First-principles data

formula  symmetry  theory  result
KAl(NH2)4  C2221  r2SCAN  stiffness coefficient c11 21.2 GPa; stiffness coefficient c12 11.2 GPa; stiffness coefficient c13 13.8 GPa; stiffness coefficient c22 33.5 GPa; stiffness coefficient c23 6.7 GPa; stiffness coefficient c33 32.6 GPa
Au2(Se2O5)(SeO3)2  C2/c  r2SCAN  stiffness coefficient c11 110 GPa; stiffness coefficient c12 34.1 GPa; stiffness coefficient c13 2.6 GPa; stiffness coefficient c22 40.3 GPa; stiffness coefficient c23 11.0 GPa; stiffness coefficient c33 34.3 GPa
YPdPtAu  Pmmm  r2SCAN  stiffness coefficient c11 213 GPa; stiffness coefficient c12 126 GPa; stiffness coefficient c13 124 GPa; stiffness coefficient c22 205 GPa; stiffness coefficient c23 119 GPa; stiffness coefficient c33 208 GPa
Ti3MnNi2Al3  P-62m  r2SCAN  stiffness coefficient c11 244 GPa; stiffness coefficient c12 119 GPa; stiffness coefficient c13 99.7 GPa; stiffness coefficient c33 188 GPa; stiffness coefficient c44 55.5 GPa
Ca2AgBiSe4  P2/m  r2SCAN+rVV10  stiffness coefficient c11 97.5 GPa; stiffness coefficient c12 36.8 GPa; stiffness coefficient c13 44.8 GPa; stiffness coefficient c22 99.1 GPa; stiffness coefficient c23 41.1 GPa; stiffness coefficient c33 85.9 GPa
Tl3TaSe4 (thallium tantalum selenide)  I-43m  r2SCAN+rVV10  stiffness coefficient c11 51.4 GPa; stiffness coefficient c12 13.1 GPa; stiffness coefficient c44 3.7 GPa
ordered Zr0.5Ti0.5Bi2  I422  r2SCAN+rVV10  stiffness coefficient c11 156 GPa; stiffness coefficient c12 38.6 GPa; stiffness coefficient c13 56.7 GPa; stiffness coefficient c33 123 GPa; stiffness coefficient c44 29.7 GPa; stiffness coefficient c66 49.2 GPa
Y4Al2O9 (YAM)  P21/c  r2SCAN  stiffness coefficient c44 69.4 GPa; stiffness coefficient c55 71.5 GPa; stiffness coefficient c66 72.9 GPa; stiffness coefficient c15 8.8 GPa; stiffness coefficient c25 -3.0 GPa; stiffness coefficient c35 2.9 GPa
ordered Ba0.2Sr0.8Zn  P4/mmm  r2SCAN  stiffness coefficient c11 47.5 GPa; stiffness coefficient c12 16.6 GPa; stiffness coefficient c13 16.6 GPa; stiffness coefficient c33 47.9 GPa; stiffness coefficient c44 19.7 GPa; stiffness coefficient c66 22.1 GPa
C6H12MnN8O2  C2/c  r2SCAN+rVV10  stiffness coefficient c11 34.4 GPa; stiffness coefficient c12 12.0 GPa; stiffness coefficient c13 16.2 GPa; stiffness coefficient c22 46.1 GPa; stiffness coefficient c23 14.7 GPa; stiffness coefficient c33 23.5 GPa
BaCuCoF6  C2  r2SCAN+U and HSE06  stiffness coefficient c44 27.8 GPa; stiffness coefficient c55 31.1 GPa; stiffness coefficient c66 8.8 GPa; stiffness coefficient c15 11.6 GPa; stiffness coefficient c25 -15.9 GPa; stiffness coefficient c35 4.1 GPa
MnCo2Sn3  Cmmm  r2SCAN  stiffness coefficient c44 57.9 GPa; stiffness coefficient c55 45.5 GPa; stiffness coefficient c66 62.0 GPa
Zn7Al3  C2/m  r2SCAN  stiffness coefficient c46 -0.5 GPa
ScPSe2S2  P-1  r2SCAN+rVV10  stiffness coefficient c44 7.0 GPa; stiffness coefficient c55 10.2 GPa; stiffness coefficient c66 24.0 GPa; stiffness coefficient c14 1.1 GPa; stiffness coefficient c15 -6.3 GPa; stiffness coefficient c16 -14.2 GPa
CaPdIn6  P4/mmm  r2SCAN  stiffness coefficient c11 79.5 GPa; stiffness coefficient c12 30.6 GPa; stiffness coefficient c13 50.6 GPa; stiffness coefficient c33 78.7 GPa; stiffness coefficient c44 20.3 GPa; stiffness coefficient c66 20.0 GPa
C3H5AgOS2  P21/c  r2SCAN+rVV10  stiffness coefficient c11 17.8 GPa; stiffness coefficient c12 11.1 GPa; stiffness coefficient c13 8.6 GPa; stiffness coefficient c22 32.3 GPa; stiffness coefficient c23 12.6 GPa; stiffness coefficient c33 25.4 GPa